First-principles data

Calculations on antiperovskite La3AlC with LDA yield a volume of the conventional unit cell (Z = 1) of 132.0 Å³ and a volume per atom of 26.39 Å³.
With LAK, we obtain for cubic Laves phase NbCr2 a volume of the conventional unit cell (24 atoms) of 342.8 Å³.
Calculations on Y3Ge4 (space group Cmcm) with r²SCAN yield a volume of the conventional unit cell (28 atoms) of 620.5 Å³ and a volume per atom of 22.16 Å³.
Calculations on cubic BaSrHfNbO6 (space group F-43m, no. 216) with MACE-MPA-0 (machine-learned potential) yield a volume of the conventional unit cell (Z = 4) of 572.0 Å³.
With PBEsol, we obtain for Sc5FeSe6 (space group P-31m) (remark: not the ground state) a volume of the conventional unit cell (Z = 1) of 231.0 Å³ and a volume per atom of 19.25 Å³.
With r2SCANh, we obtain for SrFe4O7 (space group P-31c) a volume of the conventional unit cell of 305.3 Å³ and a number of atoms in the cell of 24.
With vdW-DF3-opt1, we obtain for Sc5SbBi4 (space group Immm) a volume of the conventional unit cell (20 atoms) of 518.4 Å³.
Calculations on tetragonal Ca2PrPbN (calcium praseodymium lead nitride) (space group P4/mmm, no. 123) with PBE yield a volume of the conventional unit cell of 123.4 Å³ and a number of formula units Z of 1.
With PBEsol, we obtain for tetragonal RuRh3Al4 intermetallic (space group P4/mmm, no. 123) a volume of the conventional unit cell (8 atoms) of 104.8 Å³.
With r²SCAN, we obtain for monoclinic In2SiO5 (space group P2_1/c, no. 14) a volume of the conventional unit cell of 787.2 Å³, a number of formula units Z of 8 and a volume per atom of 12.30 Å³.
With r²SCAN, we obtain for Li2MgO2 (space group P-3m1) a volume of the conventional unit cell (5 atoms) of 42.05 Å³ and a volume per atom of 8.410 Å³.
With PET-OMAD-S (machine-learned potential), we obtain for tetragonal AsGa2AlSb4 (space group P-4m2, no. 115) a volume of the conventional unit cell (8 atoms) of 239.1 Å³.
With SevenNet-l3i5 (machine-learned potential), we obtain for rhombohedral ordered Ga1.5In0.5O3 (space group R3, no. 146) a volume of the conventional unit cell (hexagonal axes) of 324.3 Å³ and a number of atoms in the cell of 30.
With r2SCAN+rVV10, we obtain for triclinic AlCl4 (aluminum chloride) (space group P-1, no. 2) a volume of the conventional unit cell of 266.3 Å³ and a number of atoms in the cell of 10.
Calculations on rhombohedral GeSb2Se2Te2 (space group R-3m, no. 166) with PBEsol yield a volume of the conventional unit cell (hexagonal axes, 21 atoms) of 552.5 Å³ and a volume per atom of 26.31 Å³.
With r2SCAN+rVV10, we obtain for monoclinic CsAuAs2 (cesium gold arsenide) (space group C2/m, no. 12) a volume of the conventional unit cell of 246.7 Å³, a number of atoms in the cell of 8 and a volume per atom of 30.84 Å³.
With r²SCAN, we obtain for LaYV2O8 (space group I-4m2) a volume of the conventional unit cell (Z = 2) of 342.0 Å³ and a volume per atom of 14.25 Å³.
Calculations on monoclinic In3GaTeSe3 (space group Cm, no. 8) with LDA yield a volume of the conventional unit cell of 458.5 Å³ and a number of formula units Z of 2.
Calculations on orthorhombic CoAu2Ag intermetallic (space group Pmm2, no. 25) with MACE-MPA-0 (machine-learned potential) yield a volume of the conventional unit cell of 66.15 Å³ and a number of atoms in the cell of 4.
With MACE-MPA-0+D3(BJ) (machine-learned potential), we obtain for In2Ga4NP4As (space group P1) a volume of the conventional unit cell of 245.2 Å³, a number of formula units Z of 1 and a volume per atom of 20.43 Å³.
Calculations on orthorhombic Ir4SiGe (space group Pmn2_1, no. 31) with MACE-MPA-0 (machine-learned potential) yield a volume of the conventional unit cell of 168.2 Å³ and a number of formula units Z of 2.
With r2SCAN+U, we obtain for monoclinic NaNi2SbO6 (space group C2/m, no. 12) a volume of the conventional unit cell of 254.8 Å³, a number of formula units Z of 2 and a volume per atom of 12.74 Å³.
Calculations on cubic KAsF6 (space group Fm-3m, no. 225) with PBE yield a volume of the conventional unit cell (Z = 4) of 706.9 Å³.
With r²SCAN, we obtain for hexagonal Mg2IrGa3 intermetallic (space group P6_3/mmc, no. 194) a volume of the conventional unit cell (Z = 2) of 196.1 Å³.
With r²SCAN, we obtain for tetragonal Cd2SeS (space group P-4m2, no. 115) a volume of the conventional unit cell of 108.2 Å³ and a number of formula units Z of 1.
With r²SCAN, we obtain for Pt2TiSi (space group P63/mmc) a volume of the conventional unit cell (8 atoms) of 123.5 Å³ and a volume per atom of 15.44 Å³.
With rigid-ion Morse (force field), we obtain for normal spinel MgAl2O4 a volume of the conventional unit cell of 525.9 Å³, a number of formula units Z of 8 and a volume per atom of 9.392 Å³.
Calculations on rhombohedral YSc2N (yttrium scandium nitride) (space group R-3m, no. 166) with HSE06 yield a volume of the conventional unit cell (hexagonal axes) of 237.1 Å³, a number of atoms in the cell of 12 and a volume per atom of 19.76 Å³.
Calculations on CsCl-type PdCa with PBEsol yield a volume of the conventional unit cell of 41.82 Å³ and a number of atoms in the cell of 2.
Calculations on orthorhombic Sc3CSe2 (space group Immm, no. 71) with r²SCAN yield a volume of the conventional unit cell (Z = 2) of 213.4 Å³ and a volume per atom of 17.78 Å³.
With r²SCAN, we obtain for orthorhombic LuYZrTa intermetallic (space group Pmm2, no. 25) a volume of the conventional unit cell (Z = 1) of 98.68 Å³.
Calculations on GaAsP2O8 (space group C2/c) with r²SCAN yield a volume of the conventional unit cell (Z = 4) of 572.6 Å³.